{"compound": "LaTaO4", "space_group": "Cmmm", "method": "SevenNet-0 (machine-learned potential)", "cell volume V [Å³]": 181.5, "number of atoms in the cell": 12}
{"compound": "Sc", "space_group": "Fm-3m", "method": "PBE", "cell volume V [Å³]": 98.64, "number of atoms in the cell": 4, "volume per atom [Å³]": 24.66}
{"compound": "Sc3Zn", "space_group": "Pm-3m", "method": "PBEsol", "cell volume V [Å³]": 81.51, "number of formula units Z": 1}
{"compound": "Cs3Ca2At2Cl5", "space_group": "I4/mmm", "method": "r2SCAN+rVV10", "cell volume V (Z = 2) [Å³]": 875.5}